Computed values

Calculations on a B–C defect pair (BSi–CSi) in β-trisilicon tetranitride with hybrid DFT (HSE06) (remark: some electrons of B_Si–C_Si(-4) may be the host's own; B_Si–C_Si(-4) may not be converged) yield a μ_spin(q = -4) of 1 μB. Calculations on an As–O defect pair (AsGa–OAs) in zinc-blende gallium(III) arsenide with hybrid DFT (HSE06) yield a μ_spin(q = +1) of 0 μB and a μ_spin(q = -1) of 0 μB. With hybrid DFT (HSE06), we obtain for Sr on Hf's site next to interstitial H in HfZrO4 (space group Pc) (an ordered alloy) (remark: the host may rearrange around Sr_Hf–H_i(+2)) a μ_spin(q = +2) of 1 μB. Calculations on F on O's site next to a vacancy of Y in cubic Y2O3 (space group Ia-3) with hybrid DFT (HSE06) (remark: the host may rearrange around F_O–v_Y(+2)) yield a μ_spin(q = +2) of 2 μB. With hybrid DFT (HSE06), we obtain for a F–Zn defect pair (FO–ZnSn) in tetragonal rutile stannic oxide a μ_spin(q = +1) of 2 μB, a μ_spin(q = 0) of 1 μB and a μ_spin(q = -1) of 0 μB. With hybrid DFT (HSE06), we obtain for a C–Li defect pair (CN–LiAl) in w-aluminium nitride (remark: C_N–Li_Al(+3) can rearrange into a lower defect; C_N–Li_Al can rearrange into a lower defect) a μ_spin(q = +3) of 0 μB. Calculations on Cu on Zn's site next to Ga on Zn's site in wurtzite ZnO (space group P63mc) with hybrid DFT (HSE06) yield a μ_spin(q = +1) of 1 μB and a μ_spin(q = 0) of 0 μB. With hybrid DFT (HSE06), we obtain for Ti on Zr's site next to a vacancy of Zr in monoclinic ZrO2 (space group P21/c) (remark: Ti_Zr–v_Zr can rearrange into a lower defect) a μ_spin(q = -4) of 0 μB.